{"formula": "tetragonal Mg₂PdPt₃Si₄", "sg": "P4̄m2", "xc": "r²SCAN", "resistivity times mean free path along worst axis [×10⁻¹⁶ Ω m²]": 14.2}
{"formula": "rhombohedral VMn₄Co₁₀Si₅", "sg": "R3̄m", "xc": "r²SCAN", "bulk modulus [GPa]": 234}
{"formula": "tetragonal TaIr₄Al₃", "sg": "P4/mmm", "xc": "r²SCAN", "shear modulus [GPa]": 148, "Young's modulus [GPa]": 375, "Poisson ratio": 0.26, "density [g/cm³]": 15.3, "hydrostatic bulk modulus [GPa]": 266, "universal anisotropy index": 0.06}
{"formula": "orthorhombic barium digermanide", "measured": "density = 5.14 g/cm³ (orthorhombic BaSi2 type)", "xc": "r²SCAN", "shear modulus [GPa]": 19.2, "Young's modulus [GPa]": 48.0, "Poisson ratio": 0.25, "density [g/cm³]": 5.10, "hydrostatic bulk modulus [GPa]": 31.5, "universal anisotropy index": 0.30}
{"formula": "tetragonal Li₂Mg₂₂N₇F₂₅", "sg": "P4/mmm", "xc": "r2SCAN+rVV10", "density [g/cm³]": 3.17, "energy above competing phases [meV/atom]": 39, "cohesive energy [eV/atom]": 4.66}
{"formula": "cubic CrMn₂Pd", "sg": "Fm3̄m", "xc": "GGA-PBEsol", "remark": "doubtful", "volume [Å³/atom]": 13}
{"formula": "monoclinic Cu₂VTe₃", "sg": "P2₁/m", "xc": "r2SCAN+rVV10", "calculated band gap with spin-orbit coupling [eV]": 0.00}
{"formula": "cubic Fr₂NaTlI₆", "sg": "Fm3̄m", "xc": "r2SCAN+rVV10", "energy above hull [meV/atom]": 43, "density [g/cm³]": 5.39, "formation energy with spin-orbit coupling [eV/atom]": -1.105}
{"formula": "tetragonal ordered Mg₀.₈Cd₀.₂S", "sg": "I4/m", "xc": "HSE", "calculated least direct gap [eV]": 3.28}
{"formula": "P-3m1 Ge2As2Te5(0001) on P63/mmc InSe(0001)", "xc": "r2SCAN+rVV10", "work of separation [J/m²]": 0.295, "shortest distance across [Å]": 3.91, "interface dipole [eV]": -0.148}
{"formula": "tetragonal SrPdAl₃", "sg": "I4mm", "case": "applied [001]–[110] shear of +3.38%", "xc": "HSE", "lowest optical phonon at the zone centre (negative if imaginary) [cm⁻¹]": 104.3}
{"formula": "orthorhombic NiSO₄ (nickelous sulfate)", "sg": "Cmcm", "xc": "r²SCAN", "shear modulus [GPa]": 60, "Young's modulus [GPa]": 148}
{"formula": "rhombohedral CuInAl₄S₈", "sg": "R3m", "xc": "r²SCAN", "powder d [pm/V]": 7.13, "largest d with pump and harmonic polarised alike [pm/V]": 10.7, "Miller ratio [pm/V]": 0.046}
{"formula": "tetragonal calcium titanium trioxide", "measured": "CaTiO3 (Pnma): band gap = 3.62 eV", "xc": "r2SCANh", "calculated band gap [eV]": 3.6}
{"formula": "monoclinic ZnSnO₂", "sg": "P2₁/c", "xc": "HSE", "formation energy [eV/atom]": -1.4}
{"formula": "zinc-blende beryllium polonide", "xc": "HSE", "calculated least direct gap [eV]": 2.45, "calculated band gap with spin-orbit coupling [eV]": 1.40, "calculated least direct gap with spin-orbit coupling [eV]": 1.63}
{"formula": "ML MoSSe (Se side down) contacted by cobalt disilicide (111)", "xc": "r2SCAN+rVV10 with HSE06 band edges", "remark": "this method failed a lab check: a barrier's change between two contacts, against spectra", "electron barrier [eV]": 1.366, "hole barrier [eV]": 0.581}
{"formula": "CaHfSe3", "sg": "P63/mmc", "xc": "r2SCAN+rVV10", "resistivity times mean free path along worst axis [×10⁻¹⁶ Ω m²]": 436}
{"formula": "Sr4MoO6", "sg": "C2/c", "case": "(11-1) surface, ending in Sr2O2 over Sr, from the bulk band edges", "xc": "r2SCAN+U", "surface ionization energy [eV]": 2.4}
{"formula": "orthorhombic SrMg₂MoN₄", "sg": "Pmn2₁", "case": "at a temperature of 300 K", "xc": "r²SCAN", "lattice thermal conductivity [W/(m K)]": 8.5, "isotopically pure lattice thermal conductivity [W/(m K)]": 8.6, "lattice thermal conductivity in 100 nm grains [W/(m K)]": 4.4, "lattice thermal diffusivity [mm²/s]": 4.0, "isochoric heat capacity [MJ/(m³ K)]": 2.11, "heat capacity weighted anharmonic linewidth percent of frequency": 1.3}
{"formula": "monoclinic CsKVBr₆", "sg": "Cm", "xc": "r2SCAN+U+rVV10", "mean Bader basin volume (Cs) [Å³]": 35.0, "mean Bader basin volume (K) [Å³]": 23.8, "mean Bader basin volume (V) [Å³]": 9.3, "mean Bader basin volume (Br) [Å³]": 35.6}
{"formula": "Pna21 ZnGeN2(010) on Pnma Ca2GeO4(010)", "xc": "r2SCAN+rVV10", "work of separation [J/m²]": 1.50, "shortest distance across [Å]": 1.81, "interface dipole [eV]": 1.59}
{"formula": "cubic Y₄Rh₇Ga₆", "sg": "Im3̄m", "xc": "r²SCAN", "shear modulus [GPa]": 56.1, "Young's modulus [GPa]": 147, "Poisson ratio": 0.31, "density [g/cm³]": 8.45, "hydrostatic bulk modulus [GPa]": 129, "universal anisotropy index": 0.33}
{"formula": "orthorhombic Rb₂SnAs₂", "sg": "Ibam", "xc": "r2SCAN+rVV10", "density [g/cm³]": 4.06, "energy above competing phases [meV/atom]": -7, "cohesive energy [eV/atom]": 2.80}
{"formula": "monoclinic zirconium(IV) oxide", "case": "(Cl_O + Si_Zr) complex", "xc": "HSE", "binding energy (positive if they attract) (Cl_O(+1) + Si_Zr(0) → Cl_O–Si_Zr(+1)) [eV]": 1.51}
{"formula": "RbMnP", "sg": "P4/nmm", "xc": "r2SCAN+rVV10", "net magnetic moment [μB/atom]": 0.0}
{"formula": "rhombohedral PdAu₂Sn₃", "sg": "R3̄c", "xc": "r²SCAN", "width of hyperbolic range [eV]": 0.00, "mean interband ε2 from 800 to 2500 nm": 44}
{"formula": "tetragonal Sc₂MoO₆", "sg": "P4₂/mnm", "xc": "r²SCAN", "mean electron effective mass [m_e]": 2.80}
{"formula": "tetragonal VMnIrGa", "sg": "I4̄m2", "xc": "r2SCAN with spin–orbit coupling", "orbital moments (spins along c, V) [μB]": 0.004}
{"formula": "rhombohedral Zr₂CrFe₃", "sg": "R3̄m", "xc": "GGA-PBEsol", "remark": "not the ground state", "lowest optical phonon at the zone centre (negative if imaginary) [cm⁻¹]": 137.7}
{"formula": "tetragonal PtNiCu₂", "sg": "I4/mmm", "case": "Pd_Ni, on 1 of 8 sublattice sites", "xc": "r2SCAN+rVV10", "density of states within about 0.4 eV of the Fermi level [states/eV per atom]": 1.018, "spin polarisation near the Fermi level [%]": -34.80, "net spin moment of the cell [μB]": 4.23, "largest spin moment on one atom [μB]": 0.614}
{"formula": "Y8Te3Se3S", "sg": "R-3m", "xc": "r2SCAN+rVV10", "resistivity times mean free path along worst axis [×10⁻¹⁶ Ω m²]": 72.0}